First-principles data

Compound & Space group & Functional & Vzz at the Mn nucleus [×10²¹ V/m²] & (Vxx − Vyy)/Vzz at the Mn site & Size of the Mn NMR quadrupolar coupling CQ [MHz] & Highest-frequency Mn NQR line [MHz] \\
\hline
Co3MnAs4 & P2/m & r²SCAN & -4.81 & 0.20 & 38.3 & 11.4 \\